strained cells' levels (r²SCAN, without spin-orbit coupling) run on GaSbTe [Pnma], temperature: 600, bands: hse06, carriers: electrons, doping: 19 finished: electron DP constant = 1.9 eV
strained cells' levels (r²SCAN, without spin-orbit coupling) run on AgZn2InTe4 [I-42m], temperature: 900, bands: hse06, carriers: electrons, doping: 19 finished: electron DP constant = 6.2 eV